r2SCAN gives ErPtSb (F-43m) (at 300 K) a median free path (heat carriers) of 27 nm, a median speed (heat carriers) of 1.8 km/s and a median lifetime (heat carriers) of 15 ps.